DFT results

SevenNet-l3i5 (machine-learned potential) run on delafossite AuAlO2 (R-3m) finished: unit-cell volume (hexagonal axes, 12 atoms) = 134.2 Å³